NbSiO4 (I41/amd)
functional: r2SCAN shifted to the HSE06 gap
theoretical E_onset − Eg: 0.37 eV
E_onset (direct absorption, α = 10/μm): 2.85 eV
absorption coefficient at 589 nm from direct transitions: 0.00 per μm
limiting efficiency of a 0.5-micrometre-thick solar cell based on the direct absorption spectrum: 8.4 %

Na3Er2TmTe6 (C2/m)
functional: r2SCAN+rVV10 shifted to the HSE06 gap
remark: 4f levels left out
theoretical E_onset − Eg: 1.17 eV
E_onset (direct absorption, α = 10/μm): 3.07 eV
absorption coefficient at 589 nm from direct transitions: 0.00 per μm
limiting efficiency of a 0.5-micrometre-thick solar cell based on the direct absorption spectrum: 2.6 %

kesterite Ag2ZnGeS4 (I-4)
functional: r2SCAN shifted to the HSE06 gap
theoretical E_onset − Eg: 0.11 eV
E_onset (direct absorption, α = 10/μm): 3.19 eV
absorption coefficient at 589 nm from direct transitions: 0.00 per μm
limiting efficiency of a 0.5-micrometre-thick solar cell based on the direct absorption spectrum: 16.4 %

V2UK3Se6 (C2/m)
functional: r2SCAN+rVV10 shifted to the HSE06 gap
theoretical E_onset − Eg: 0.08 eV
E_onset (direct absorption, α = 10/μm): 1.43 eV
limiting efficiency of a 0.5-micrometre-thick solar cell based on the direct absorption spectrum: 28.4 %

CuYSeS (P3m1)
functional: r2SCAN shifted to the HSE06 gap
theoretical E_onset − Eg: 0.59 eV
E_onset (direct absorption, α = 10/μm): 2.99 eV
absorption coefficient at 589 nm from direct transitions: 0.00 per μm
limiting efficiency of a 0.5-micrometre-thick solar cell based on the direct absorption spectrum: 5.4 %

C28H16N10NiS4 (I-4)
functional: r2SCAN+rVV10 shifted to the HSE06 gap
theoretical E_onset − Eg: 0.38 eV
E_onset (direct absorption, α = 10/μm): 2.66 eV
absorption coefficient at 589 nm from direct transitions: 0.00 per μm
limiting efficiency of a 0.5-micrometre-thick solar cell based on the direct absorption spectrum: 11.8 %

Cr8FeZn3Se16 (R3m)
functional: r2SCAN shifted to the HSE06 gap
theoretical E_onset − Eg: 0.18 eV
E_onset (direct absorption, α = 10/μm): 1.59 eV
absorption coefficient at 589 nm from direct transitions: 3.2 per μm
limiting efficiency of a 0.5-micrometre-thick solar cell based on the direct absorption spectrum: 27.3 %

UK2GeS4 (P2/m)
functional: r2SCAN+rVV10 shifted to the HSE06 gap
theoretical E_onset − Eg: 0.29 eV
E_onset (direct absorption, α = 10/μm): 2.84 eV
absorption coefficient at 589 nm from direct transitions: 0.00 per μm
limiting efficiency of a 0.5-micrometre-thick solar cell based on the direct absorption spectrum: 10.2 %

Cd3AsI2Br (Pm)
functional: r2SCAN+rVV10 shifted to the HSE06 gap
theoretical E_onset − Eg: 0.11 eV
E_onset (direct absorption, α = 10/μm): 2.97 eV
absorption coefficient at 589 nm from direct transitions: 1.9 per μm
limiting efficiency of a 0.5-micrometre-thick solar cell based on the direct absorption spectrum: 22.1 %

CaMg2Bi2 (P-3m1)
functional: r2SCAN shifted to the HSE06 gap + spin-orbit coupling
theoretical E_onset − Eg: 0.28 eV
E_onset (direct absorption, α = 10/μm): 1.89 eV
absorption coefficient at 589 nm from direct transitions: 18 per μm
limiting efficiency of a 0.5-micrometre-thick solar cell based on the direct absorption spectrum: 13.5 %

EuKP3O9 (P-6c2)
functional: r2SCAN shifted to the HSE06 gap
theoretical E_onset − Eg: 1.62 eV
E_onset (direct absorption, α = 10/μm): 4.71 eV
absorption coefficient at 589 nm from direct transitions: 0.00 per μm
limiting efficiency of a 0.5-micrometre-thick solar cell based on the direct absorption spectrum: 1.4 %

SrBa2Sb2 (P21/c)
functional: r2SCAN+rVV10 shifted to the HSE06 gap
theoretical E_onset − Eg: 0.06 eV
E_onset (direct absorption, α = 10/μm): 2.19 eV
absorption coefficient at 589 nm from direct transitions: 7.3 per μm
limiting efficiency of a 0.5-micrometre-thick solar cell based on the direct absorption spectrum: 24.6 %

Fr5O6At (C2/m)
functional: r2SCAN+rVV10 shifted to the HSE06 gap
theoretical E_onset − Eg: 0.58 eV
E_onset (direct absorption, α = 10/μm): 3.41 eV
absorption coefficient at 589 nm from direct transitions: 0.00 per μm
limiting efficiency of a 0.5-micrometre-thick solar cell based on the direct absorption spectrum: 6.3 %

Y3TeI7 (P3m1)
functional: r2SCAN shifted to the HSE06 gap + spin-orbit coupling
theoretical E_onset − Eg: 0.12 eV
E_onset (direct absorption, α = 10/μm): 3.22 eV
absorption coefficient at 589 nm from direct transitions: 0.00 per μm
limiting efficiency of a 0.5-micrometre-thick solar cell based on the direct absorption spectrum: 6.8 %

AlCuBaP2 (Cmme)
functional: r2SCAN shifted to the HSE06 gap
theoretical E_onset − Eg: 0.56 eV
E_onset (direct absorption, α = 10/μm): 2.21 eV
absorption coefficient at 589 nm from direct transitions: 9.6 per μm
limiting efficiency of a 0.5-micrometre-thick solar cell based on the direct absorption spectrum: 17.1 %

Ag4TeO5 (C2/c)
functional: r2SCAN shifted to the HSE06 gap
theoretical E_onset − Eg: 0.18 eV
E_onset (direct absorption, α = 10/μm): 2.76 eV
absorption coefficient at 589 nm from direct transitions: 6.1 per μm
limiting efficiency of a 0.5-micrometre-thick solar cell based on the direct absorption spectrum: 26.1 %